Calculated properties

At the r2SCAN level, ZrZnInAl intermetallic (Pmmm) (remark: metallic, and in good metals electrons carry most of the heat) shows an electronic heat conductivity λe at 300 K by the Wiedemann–Franz–Lorenz law of 95 W/m-K, a B/G of 1.48, a longitudinal wave velocity of 5.40 km s⁻¹, a transverse sound velocity of 3.22 km s⁻¹, an average acoustic velocity of 3.56 km s⁻¹, a Debye temperature of 402 K and a minimum lattice thermal conductivity of 0.95 W/m-K.